First-principles data

compound & space group & method & remark & result \\
\hline
alpha-lithium iridate & C2/m & RPBE & - & cell volume V 229.2 Å³; number of formula units Z 4 \\
orthorhombic Sc5AsS4 & Immm & DFT-r2SCAN & - & cell volume V 365.2 Å³; number of formula units Z 2 \\
monoclinic manganese tetraboride (MnB4) & P2_1/c & HSEsol & - & cell volume V (20 atoms) 140.0 Å³; volume per atom 7.000 Å³ \\
orthorhombic CuAsSe2 & Pna2_1 & PET-OMAD-S (machine-learned potential) & doubtful: it relaxed to a cell whose proportions differ from the given one's by over 8% & cell volume V (16 atoms) 350.2 Å³ \\